Computed values

Within BLYP, cassiterite (stannic oxide) is found to have a volume of the conventional unit cell (Z = 2) of 77.76 Å³ and a volume per atom of 12.96 Å³.

Within SevenNet-l3i5 (machine-learned potential), Mn3Cu2Zn3 intermetallic (Immm, #71) is found to have a unit cell volume of 209.8 Å³, a number of formula units Z of 2 and a volume per atom of 13.11 Å³.

SbGaS3 (R3m, #160) was studied in rev-vdW-DF2, where its cell volume (hexagonal axes) equals 323.0 Å³ and its number of formula units Z equals 3.

Al4NPAs2 (P3m1) was studied in GFN1-xTB (tight binding), where its unit cell volume (8 atoms) equals 154.2 Å³.

NbWMo2 intermetallic (F-43m, #216) was studied in r2SCAN+SOC, where its cell volume V equals 259.2 Å³ and its number of formula units Z equals 4.

Within DFT-r2SCAN, α-tungsten silicide is found to have a unit cell volume of 80.52 Å³ and a number of atoms in the cell of 6.

the gallium aluminum oxide GaAlO3 (R3c, #161) was studied in MACE-MPA-0 (machine-learned potential), where its unit cell volume (hexagonal axes) equals 279.4 Å³ and its number of formula units Z equals 6.

Ca4NiCo3Si8O24 (P1) was studied in DFT-r2SCAN, where its cell volume V (Z = 1) equals 441.2 Å³.

Within WC, YWF6 (Fm-3m) is found to have a unit cell volume of 587.6 Å³ and a number of formula units Z of 4.

Ga3Al2As3P2 (Cm, #8) was studied in MACE-MPA-0 (machine-learned potential), where its volume of the unit cell equals 447.8 Å³, its number of formula units Z equals 2 and its volume per atom equals 22.39 Å³.

Within DFT-r2SCAN, KLi2SeCl (I4mm, #107) is found to have a unit cell volume (Z = 2) of 230.8 Å³.

Ga4PAs3 (Cm, #8) was studied in DFT-PBE, where its unit-cell volume equals 367.5 Å³ and its number of formula units Z equals 2.

the potassium zirconium titanium oxide K2ZrTiO6 (Cm, #8) was studied in DFT-r2SCAN, where its conventional cell volume equals 267.6 Å³ and its number of formula units Z equals 2.

the sodium zinc phosphide NaZnP (P-6m2, #187) was studied in DFT-r2SCAN, where its cell volume (Z = 1) equals 61.95 Å³.

the barium aluminum titanium oxide BaAl2TiO6 (P4/mmm, #123) was studied in rigid-ion Morse (force field), where its volume of the conventional unit cell (10 atoms) equals 107.4 Å³.

the lead titanium tin selenide PbTi2SnSe6 (P4/mmm, #123) was studied in MACE-MPA-0 (machine-learned potential), where its volume of the conventional unit cell (Z = 1) equals 244.3 Å³.